First-principles data

La3YCo4 (Imm2) by MACE-MPA-0 (machine-learned potential) -> volume of the conventional unit cell 350.2 Å³, number of atoms in the cell 16, volume per atom 21.89 Å³
Ba2Ag (I4/mmm, tetragonal) by PBEsol -> volume of the conventional unit cell (6 atoms) 241.1 Å³
YPt2In (Fm-3m, cubic) by r²SCAN+rVV10 -> conventional cell volume (16 atoms) 305.0 Å³
Rb2Pb(SeO3)2 (R-3m, rhombohedral) by r2SCAN -> unit cell volume (hexagonal axes) 627.3 Å³, number of formula units Z 3
CaB2HfO6 (R-3c) by r2SCAN -> conventional cell volume (hexagonal axes, Z = 6) 680.6 Å³
PtGe2 (Pnnm) by optPBE-vdW -> conventional cell volume 111.4 Å³, number of atoms in the cell 6, volume per atom 18.57 Å³
ScCo3C (Pm-3m) by r2SCAN -> volume of the conventional unit cell (5 atoms) 56.25 Å³
C2PN3Cl4 (Cmcm, orthorhombic) by r²SCAN+D4 -> unit cell volume 776.8 Å³, number of formula units Z 4
CuMg2InSe4 (Pmn2_1, orthorhombic) by r2SCAN -> cell volume (Z = 2) 407.5 Å³, volume per atom 25.47 Å³
1H-CaAlSi by r2SCAN -> volume of the unit cell 66.93 Å³, number of atoms in the cell 3
In6ZnGeN8 (P-42m, tetragonal) by r²SCAN+D3(BJ) -> unit-cell volume (16 atoms) 230.0 Å³, volume per atom 14.37 Å³
K2TlAsBr6 (R3, rhombohedral) by SevenNet-l3i5 (machine-learned potential) -> unit-cell volume (hexagonal axes, 30 atoms) 1165 Å³